| crystal | space group | case | method | remark | electronic specific heat coefficient Cel/T [mJ/(mol K²)] |
|---|---|---|---|---|---|
| TaFeSi(100) surface | Pnma | 12.2 Å thick film | PBEsol+DMFT | doubtful: the result may owe much to the strain of another method's geometry | 13.929 |